Simulation summary

| crystal | space group | method | reaction energy for loss of sulfur as a solid [eV atom⁻¹] | first-stage gravimetric sulfur release capacity [%] |
|---|---|---|---|---|
| CsCu2VS4 | Pma2 | r2SCAN+rVV10 | 0.93 | 9.7 |